DFT results

When monoclinic C4H14O6P2Sn (P21/c, No. 14) is calculated with r2SCAN+rVV10, the CV,m at 50 K is 76 J/(mol K), the CV,m at 100 K is 154 J/(mol K), the CV,m at 200 K is 235 J/(mol K), the CV,m at 298 K is 294 J/(mol K), the CV,m at 600 K is 432 J/(mol K) and the CV,m at 1000 K is 526 J/(mol K).

We ran r2SCAN+rVV10 on hexagonal SnSeS (P63mc, No. 186) and found that its CV,m at 50 K is 21.3 J/(mol K), its CV,m at 100 K is 45.9 J/(mol K), its CV,m at 200 K is 64.8 J/(mol K), its CV,m at 298 K is 69.9 J/(mol K), its CV,m at 600 K is 73.5 J/(mol K) and its CV,m at 1000 K is 74.4 J/(mol K).

We ran r2SCAN on orthorhombic titanium germanide (Ti6Ge5) (Ibam, No. 72) and found that its CV,m at 50 K is 51 J/(mol K), its CV,m at 100 K is 145 J/(mol K), its CV,m at 200 K is 227 J/(mol K), its CV,m at 298 K is 251 J/(mol K), its CV,m at 600 K is 268 J/(mol K) and its CV,m at 1000 K is 272 J/(mol K).

When triclinic In2SiS3 (P-1, No. 2) is calculated with r2SCAN+rVV10, the CV,m at 50 K is 59.4 J/(mol K), the CV,m at 100 K is 92.4 J/(mol K), the CV,m at 200 K is 121.2 J/(mol K), the CV,m at 298 K is 133.8 J/(mol K), the CV,m at 600 K is 145.2 J/(mol K) and the CV,m at 1000 K is 148.2 J/(mol K).

When monoclinic KNH2 (P21/m, No. 11) is calculated with r2SCAN+rVV10, the CV,m at 50 K is 16.8 J/(mol K), the CV,m at 100 K is 36.4 J/(mol K), the CV,m at 200 K is 56.0 J/(mol K), the CV,m at 298 K is 64.8 J/(mol K), the CV,m at 600 K is 75.2 J/(mol K) and the CV,m at 1000 K is 82.4 J/(mol K).

When He (Fm-3m) is calculated with r2SCAN+rVV10, the CV,m at 50 K is 24.8 J/(mol K), the CV,m at 100 K is 24.9 J/(mol K), the CV,m at 200 K is 24.9 J/(mol K), the CV,m at 298 K is 24.9 J/(mol K), the CV,m at 600 K is 24.9 J/(mol K) and the CV,m at 1000 K is 24.9 J/(mol K).

We ran r2SCAN on ZnInF6 (R-3) and found that its CV,m at 50 K is 38.4 J/(mol K), its CV,m at 100 K is 92.0 J/(mol K), its CV,m at 200 K is 149.6 J/(mol K), its CV,m at 298 K is 172.8 J/(mol K), its CV,m at 600 K is 192.0 J/(mol K) and its CV,m at 1000 K is 196.8 J/(mol K).

When cubic perovskite CsHgF3 (Pm-3m, No. 221) is calculated with r2SCAN, the CV,m at 50 K is 60.5 J/(mol K), the CV,m at 100 K is 92.0 J/(mol K), the CV,m at 200 K is 112.0 J/(mol K), the CV,m at 298 K is 118.0 J/(mol K), the CV,m at 600 K is 123.0 J/(mol K) and the CV,m at 1000 K is 124.0 J/(mol K).